Simulation summary

Crystal & Space group & Method & Result \\
\hline
AlIn3N4 & I-42m, #121 & r²SCAN+rVV10 & cell volume 224.0 Å³; number of formula units Z 2 \\
Ag2MgSiS4 & Pmn21, #31 & PBEsol & cell volume (16 atoms) 336.5 Å³ \\